First-principles data

crystal & symmetry & theory & result \\
\hline
BaSe & Cmcm & G0W0 with the Wannier-Mott model (from r²SCAN) & lowest G₀W₀-BSE excitation energy at Q = 0 3.07 eV \\
BaBiO2I & Cmcm & G0W0 with the Bethe-Salpeter equation (from r²SCAN) & lowest G₀W₀-BSE excitation energy at Q = 0 4.05 eV; calculated exciton binding energy included in the optical gap 0.70 eV \\
KMgBr3 & R3m & G0W0 with the Bethe-Salpeter equation (from r²SCAN) & lowest G₀W₀-BSE excitation energy at Q = 0 5.59 eV; calculated exciton binding energy included in the optical gap 0.88 eV \\